Simulation summary

Within r²SCAN, Y3Zr3CuTe2 [P-62m] is found to have a states at the Fermi level of 0.76 per eV per atom. Ac<sub>2</sub>NiMnO<sub>6</sub> [C2/m] was studied in r2SCAN+U shifted to the HSE06 gap, where its calculated onset above band gap equals 0.93 eV, its onset of direct absorption at 10 per μm equals 3.36 eV, its direct absorption at 589 nm equals 0.00 per μm and its efficiency of an ideal solar cell 0.5 μm thick by direct absorption equals 1.5 %.